1. Rh2RuIrSe8 in P2/m: r²SCAN Rh 4d contribution to N(E_F) in states per eV per Rh atom 0.87, Ru 4d contribution to N(E_F) in states per eV per Ru atom 0.70, Ir 5d contribution to N(E_F) in states per eV per Ir atom 0.64, Se 4p contribution to N(E_F) in states per eV per Se atom 0.52
2. CrFe2Pd8 in C2/m: r²SCAN Cr 3d contribution to N(E_F) in states per eV per Cr atom 0.76, Fe 3d contribution to N(E_F) in states per eV per Fe atom 0.70, Pd 4d contribution to N(E_F) in states per eV per Pd atom 0.31
3. Nb4Rh in R-3m: r²SCAN Nb 4d contribution to N(E_F) in states per eV per Nb atom 0.71, Rh 4d contribution to N(E_F) in states per eV per Rh atom 0.55
4. La2SeCl2 in R-3m: r2SCAN+rVV10 La 5d contribution to N(E_F) in states per eV per La atom 0.79, La 4f contribution to N(E_F) in states per eV per La atom 0.21, Se 4p contribution to N(E_F) in states per eV per Se atom 0.038, Cl 3p contribution to N(E_F) in states per eV per Cl atom 0.029
5. RuB in Immm: r²SCAN Ru 4d contribution to N(E_F) in states per eV per Ru atom 0.50, B 2p contribution to N(E_F) in states per eV per B atom 0.049
6. YSc2Al3 in P4/mmm: r²SCAN Y 4d contribution to N(E_F) in states per eV per Y atom 0.45, Sc 3d contribution to N(E_F) in states per eV per Sc atom 0.57, Al 3p contribution to N(E_F) in states per eV per Al atom 0.11
7. ordered Ta1.5Nb1.5Ir in Pmm2: r²SCAN Ta 5d contribution to N(E_F) in states per eV per Ta atom 0.35, Nb 4d contribution to N(E_F) in states per eV per Nb atom 0.46, Ir 5d contribution to N(E_F) in states per eV per Ir atom 0.26
8. Rh2In2Ga in P4/mbm: r²SCAN Rh 4d contribution to N(E_F) in states per eV per Rh atom 0.72, In 5s contribution to N(E_F) in states per eV per In atom 0.046, In 5p contribution to N(E_F) in states per eV per In atom 0.31, Ga 4s contribution to N(E_F) in states per eV per Ga atom 0.048, Ga 4p contribution to N(E_F) in states per eV per Ga atom 0.21
9. Y4O in Pm-3m: r²SCAN Y 4d contribution to N(E_F) in states per eV per Y atom 0.84, O 2p contribution to N(E_F) in states per eV per O atom 0.041
10. Mn2Rh5ZnB2 in P4/mbm: r²SCAN Mn 3d contribution to N(E_F) in states per eV per Mn atom 0.15, Rh 4d contribution to N(E_F) in states per eV per Rh atom 0.42, Zn 3d contribution to N(E_F) in states per eV per Zn atom 0.015, B 2p contribution to N(E_F) in states per eV per B atom 0.14
11. Pd3PtIn2 in Cmmm: r²SCAN Pd 4d contribution to N(E_F) in states per eV per Pd atom 0.22, Pt 5d contribution to N(E_F) in states per eV per Pt atom 0.40, In 5s contribution to N(E_F) in states per eV per In atom 0.096, In 5p contribution to N(E_F) in states per eV per In atom 0.20
12. Zr8Sn2C3N3 in P-3m1: r²SCAN Zr 4d contribution to N(E_F) in states per eV per Zr atom 0.41, Sn 5s contribution to N(E_F) in states per eV per Sn atom 0.027, Sn 5p contribution to N(E_F) in states per eV per Sn atom 0.19, C 2p contribution to N(E_F) in states per eV per C atom 0.077, N 2p contribution to N(E_F) in states per eV per N atom 0.092
13. Ba2Pt4AgIn3 in P-4m2: r²SCAN Ba 5d contribution to N(E_F) in states per eV per Ba atom 0.43, Pt 5d contribution to N(E_F) in states per eV per Pt atom 0.25, Ag 4d contribution to N(E_F) in states per eV per Ag atom 0.050, In 5s contribution to N(E_F) in states per eV per In atom 0.096, In 5p contribution to N(E_F) in states per eV per In atom 0.58
14. Nb5Pt4Cu in P4/mmm: r²SCAN Nb 4d contribution to N(E_F) in states per eV per Nb atom 0.78, Pt 5d contribution to N(E_F) in states per eV per Pt atom 0.30, Cu 3d contribution to N(E_F) in states per eV per Cu atom 0.19
15. LaNiCuAl2 in P4/nmm: r²SCAN La 5d contribution to N(E_F) in states per eV per La atom 1.17, La 4f contribution to N(E_F) in states per eV per La atom 0.099, Ni 3d contribution to N(E_F) in states per eV per Ni atom 0.62, Cu 3d contribution to N(E_F) in states per eV per Cu atom 0.15, Al 3p contribution to N(E_F) in states per eV per Al atom 0.84
16. ordered LaGa0.5Al0.5 in P2_1/m: r²SCAN La 5d contribution to N(E_F) in states per eV per La atom 0.80, La 4f contribution to N(E_F) in states per eV per La atom 0.058, Ga 4s contribution to N(E_F) in states per eV per Ga atom 0.014, Ga 4p contribution to N(E_F) in states per eV per Ga atom 0.39, Al 3p contribution to N(E_F) in states per eV per Al atom 0.38
17. ZrFe10Si2 in Immm: r²SCAN Zr 4d contribution to N(E_F) in states per eV per Zr atom 0.48, Fe 3d contribution to N(E_F) in states per eV per Fe atom 0.49, Si 3p contribution to N(E_F) in states per eV per Si atom 0.27
18. Ti3IrSe8 in R-3m: r2SCAN+rVV10 Ti 3d contribution to N(E_F) in states per eV per Ti atom 0.36, Ir 5d contribution to N(E_F) in states per eV per Ir atom 0.65, Se 4p contribution to N(E_F) in states per eV per Se atom 0.32
19. SrSn2Bi in P4/mmm: r2SCAN+rVV10 Sr 4d contribution to N(E_F) in states per eV per Sr atom 0.37, Sn 5s contribution to N(E_F) in states per eV per Sn atom 0.070, Sn 5p contribution to N(E_F) in states per eV per Sn atom 0.72, Bi 6s contribution to N(E_F) in states per eV per Bi atom 0.072, Bi 6p contribution to N(E_F) in states per eV per Bi atom 0.41
20. Ba3Pd4Bi2 in C2/m: r2SCAN+rVV10 Ba 5d contribution to N(E_F) in states per eV per Ba atom 0.16, Pd 4d contribution to N(E_F) in states per eV per Pd atom 0.14, Bi 6s contribution to N(E_F) in states per eV per Bi atom 0.014, Bi 6p contribution to N(E_F) in states per eV per Bi atom 0.28
21. CeFe2Si2 in I4/mmm: r²SCAN Ce 5d contribution to N(E_F) in states per eV per Ce atom 0.26, Ce 4f contribution to N(E_F) in states per eV per Ce atom 1.58, Fe 3d contribution to N(E_F) in states per eV per Fe atom 0.25, Si 3p contribution to N(E_F) in states per eV per Si atom 0.10
22. Ag3MnCr2Se6 in C2/m: r²SCAN Ag 4d contribution to N(E_F) in states per eV per Ag atom 0.070, Mn 3d contribution to N(E_F) in states per eV per Mn atom 0.40, Cr 3d contribution to N(E_F) in states per eV per Cr atom 0.19, Se 4p contribution to N(E_F) in states per eV per Se atom 0.31
23. CaZnGaAl2 in I4mm: r²SCAN Ca 3d contribution to N(E_F) in states per eV per Ca atom 0.23, Zn 3d contribution to N(E_F) in states per eV per Zn atom 0.008, Ga 4s contribution to N(E_F) in states per eV per Ga atom 0.009, Ga 4p contribution to N(E_F) in states per eV per Ga atom 0.17, Al 3p contribution to N(E_F) in states per eV per Al atom 0.16
24. LaY2Ni in Cmcm: r²SCAN La 5d contribution to N(E_F) in states per eV per La atom 0.95, La 4f contribution to N(E_F) in states per eV per La atom 0.099, Y 4d contribution to N(E_F) in states per eV per Y atom 0.92, Ni 3d contribution to N(E_F) in states per eV per Ni atom 0.28